Computed values

PBEsol predicts that L12 CrPt₃ (Pm3̄m) has a conventional cell volume of 57.51 Å³ and a number of formula units Z of 1. r²SCAN+rVV10 gives CsK₂Ba₆Pt₅Zn₄GaC₁₂ (P6̄m2) a volume of the conventional unit cell of 695.3 Å³, a number of formula units Z of 1 and a volume per atom of 22.43 Å³.